Calculated properties

1. ordered GaSe0.75S0.25 in P63mc: EV93 calculated band-gap energy 1.61 eV
2. C12H16Cl2O2 in P21/c: HSE06 hybrid DFT calculated band-gap energy 4.47 eV